Simulation summary

* Nb3Ti3Ge2Si in P-62m: PET-MAD-S 1.6 (machine-learned potential) isotropic shear modulus μ (Hill approximation) 87.19 GPa, Young's modulus E in the Hill approximation 220.5 GPa, C11 273.0 GPa, C12 93.19 GPa, C13 108.5 GPa, C33 240.1 GPa